Simulation summary

- FeNi2B (Pnma): DFT-r2SCAN magnetisation 1.01 T, spin polarisation at Fermi level -39 %
- Ca4SbNTe (Cmcm): r2SCAN+rVV10 bulk modulus 52 GPa
- F-43m AlSb(110) on F-43m CdSe(110): r2SCAN+rVV10 with HSE06 band edges (remark: this method missed its lab check) conduction offset (film less substrate) 1.33 eV
- Cu2Au8Ga (C2/m): DFT-r2SCAN mean Bader basin volume (Cu) 11.1 Å³, mean Bader basin volume (Au) 18.2 Å³, mean Bader basin volume (Ga) 12.7 Å³
- α-SrAl2O4: r2SCAN+D3 energy of formation -3.35 eV/atom; vs observed: formation enthalpy -2338.9 kJ/mol (298 K)
- InPuCl4 (C2/c): r2SCAN+rVV10 shifted to the HSE06 gap refractive index at long wavelengths 1.87, electronic permittivity 3.51, refractive index at 589 nm 1.92, birefringence at long wavelengths 0.040, birefringence at 589 nm 0.042, Abbe number 22
- MgAgCu (P4/nmm): DFT-HSE06 (remark: doubtful: it includes the strain energy of another functional's geometry) energy of formation -0.10 eV/atom
- Sr2(NO3)(OH)3 (P-62m), Ba at the Sr position (Ba_Sr), chemical potential limit: equilibrium with host decomposition phases: r2SCAN with HSE06 band edges formation energy with Fermi level in mid gap 0.37 eV
- ReFeB2 (Amm2): DFT-HSE06 (remark: doubtful) lowest optical phonon at the zone centre (negative if imaginary) 198.6 cm⁻¹
- Zr3Se4 (Cmmm): DFT-r2SCAN shear modulus 41.9 GPa, Young's modulus 108 GPa, Poisson ratio 0.29, density 6.24 g/cm³, hydrostatic bulk modulus 86.1 GPa, universal anisotropy index 2.6
- Er2NiH6 (I4/mmm): DFT-r2SCAN shear modulus 55 GPa, Young's modulus 142 GPa
- PdAsSe3 (P2_1/m): r2SCAN+rVV10 absorption of a small sphere in water (400 to 700 nm) 14 μm²/μm³, absorption of a small sphere in water (700 to 1350 nm) 5.3 μm²/μm³
- Ba3Ag9Ga2 (Immm): DFT-r2SCAN states at the Fermi level per eV per atom of its element (Ba 5d) 0.68, states at the Fermi level per eV per atom of its element (Ag 4d) 0.044, states at the Fermi level per eV per atom of its element (Ga 4s) 0.061, states at the Fermi level per eV per atom of its element (Ga 4p) 1.00
- vysotskite (PdS): DFT-r2SCAN rms displacement along one axis at 0 K (Pd) 0.036 Å, rms displacement along one axis at 0 K (S) 0.045 Å
- Na2Cu2TeO6 (C2/m): DFT-r2SCAN rms displacement at 298 K (Na, a) 0.104 Å, rms displacement at 298 K (Na, b) 0.117 Å, rms displacement at 298 K (Na, c) 0.094 Å, rms displacement at 298 K (Cu, a) 0.092 Å, rms displacement at 298 K (Cu, b) 0.061 Å, rms displacement at 298 K (Cu, c) 0.107 Å
- orthorhombic SmCrO3: r2SCAN+U hole mass (along a) 3.4 m_e, hole mass (along b) 3.9 m_e, hole mass (along c) 4.1 m_e
- Sc2SeSF2 (P4mm), 1/1 SL: optB86b-vdW computed band gap 0.62 eV
- MnPd3Al4 (P4/mmm): DFT-r2SCAN net moment 0.00 μB/atom
- Sr4BiI5 (C2/m), Bi interstitial (Bi_i), at the allowed chemical potentials that minimize its formation energy: r2SCAN+rVV10 with HSE06 band edges (remark: further charges may be stable) formation energy with Fermi level at valence band top (charge -3) 6.35 eV
- huntite (CaMg3(CO3)4), absolute temperature 300 K: DFT-r2SCAN isochoric heat capacity 2.49 MJ/(m³ K)
- KLi6TaO6 (R-3m): DFT-r2SCAN computed band gap 5.03 eV
- La2PdZn7 (P-4m2): DFT-r2SCAN field gradient Vzz (La) -4.82 ×10²¹ V/m², field gradient's asymmetry (La) 0.66, quadrupole coupling size (La) 24.0 MHz, highest NQR line (La) 4.91 MHz, field gradient Vzz (Pd) 9.01 ×10²¹ V/m², field gradient's asymmetry (Pd) 0.00
- SnTe3O8 (Ia-3), N at the O position (N_O), Wyckoff position 16c at (0.17, 0.17, 0.17), growth conditions giving the defect its lowest formation energy: r2SCAN with HSE06 band edges formation energy with Fermi level at valence band top (charge +3) -1.13 eV, formation energy with Fermi level at valence band top (charge +2) 0.40 eV, formation energy with Fermi level at valence band top (charge 0) 3.78 eV, formation energy with Fermi level at valence band top (charge -1) 5.30 eV
- Ca6PdO8 (Fm-3m): DFT-r2SCAN computed least direct gap 1.90 eV